Simulation summary

- LuBeGe (P-6m2): r2SCAN Fermi velocity (RMS average) 7.03 10⁵ m/s, intraband plasma frequency for a-axis polarisation 4.95 eV, plasma frequency along the b axis 4.95 eV, plasma frequency ω_p along c 5.00 eV
- CrPt4Au3 (I4/mmm): MACE-MPA-0 (machine-learned potential) elastic tensor component C44 61.14 GPa, ν (Hill average) 0.369, longitudinal wave velocity of the polycrystalline aggregate 3.700 km/s, polycrystalline shear wave velocity 1.683 km/s, θ_D from elastic constants 223.0 K
- YCo4B (P6/mmm): r2SCAN avg. on-site spring constant k of Y 122 N/m, avg. on-site spring constant k of Co 157 N/m, avg. on-site spring constant k of B 167 N/m
- TiNbMo6 (Amm2): PET-OMAD-S (machine-learned potential) lowest optical phonon frequency at Γ (imaginary shown as negative) 169.0 cm^-1
- NaNpSe2 (R-3m): HSE06 theoretical band gap 1.21 eV
- C18H26F12HgN2P2S2 (P-1): r2SCAN+rVV10 hull distance 110 meV atom⁻¹, cohesive energy 4.44 eV per atom, D_calc 2.24 g/cm3, spin-orbit-corrected formation energy per atom -0.728 eV per atom
- (11-20)-oriented Au5In2Sb2 surface (P-3m1), 6.1 Å thick: HSE06 theoretical band gap 0.00 eV
- Ti6GaSn2 (P-62m): r2SCAN 5s orbital population per Sn atom (occupied states) 1.4, DOS-weighted average of E − E_F over occupied Sn 5s states -7.95 eV, 5p orbital population per Sn atom (occupied states) 3.2, DOS-weighted average of E − E_F over occupied Sn 5p states -2.74 eV